Simulation summary

Li5AgIn2Al4Se12 [I-4] by r2SCAN+D3(BJ) → energy of mixing from Ag3InAl2Se6 and Li3InAl2Se6 in the I-4 structure 0.637 meV/atom